[r2SCAN with HSE06's shift] Si0.65Ba0.26Al0.09O0.448N0.832 glass (remark: a learned potential made the glass): calculated optical gap E_opt from Tauc extrapolation = 4.130 eV, n(633 nm) = 1.893
[MACE-MPA-0 (machine-learned potential)] intermetallic YSc4Ru5 in P4/mmm, no. 123: formation energy from the elements = -0.46 eV/atom
[r²SCAN] intermetallic Hf2TaAu in P4/mmm, no. 123: unscreened Drude plasma energy = 4.88 eV, lowest unscreened intraband plasma energy over electric-field directions = 3.56 eV, lowest plasmon excitation energy = 17.97 eV, localised surface plasmon Q factor (−ε_1/ε_2) for 633 nm light = 0.20, fraction of incident sunlight absorbed by an opaque specimen = 39 %, luminous transmittance of a 10 nm thick film = 26 %
[r2SCAN with HSE06 band edges] ordered Mg0.75Zn0.25O in Pm-3m, no. 221, Ho incorporated on the Zn sublattice, at the defect's most favorable μ limit (remark: further charges may be stable): ΔE_f(q = +1) with the Fermi energy at the VBM = -0.88 eV, ΔE_f(q = 0) with the Fermi energy at the VBM = 3.30 eV
[AM05] HfCr2SiC4 in P3m1, no. 156: calculated bandgap energy = 0.00 eV
[AM05] ErSi (erbium silicide) in Cmcm, no. 63: formation energy from the elements = -0.90 eV/atom
[r2SCAN+rVV10] Pm-3n V3Sb(111) on P-3m1 Hf2N2S(0001) (remark: this method failed a lab check: work of separation): work per unit area to separate the interface into two free surfaces = 2.63 J/m^2
[TASK] Sr2ZrO2Se2 in I4/mmm, no. 139, at the lattice parameters of Sr2ZrO2S2: median optical transition energy = 7.765 eV
[r2SCAN+rVV10] K2Cu2PaTe4 (potassium copper protactinium telluride) in C2/m, no. 12: formation energy from the elements = -0.88 eV/atom
[r2SCAN+D3(BJ)] VSeCl in C2/m, no. 12 (remark: doubtful: it relaxed to a cell whose proportions differ from the given one's by over 8%): formation energy from the elements = -1.30 eV/atom
[r²SCAN] Rb2TaPo3O12 in R-3m, no. 166: ρ × λ (worst axis) = 73.9 ×10⁻¹⁶ Ω m²
[r2SCAN+SOC] C10H8CdN2O4S in P-421m, no. 113, hole carriers: maximum power factor per unit relaxation time (PF/τ) at 300 K = 8.0 ×10¹⁰ W/(m K² s), maximum power factor per unit relaxation time (PF/τ) at 600 K = 11 ×10¹⁰ W/(m K² s), maximum power factor per unit relaxation time (PF/τ) at 900 K = 12 ×10¹⁰ W/(m K² s)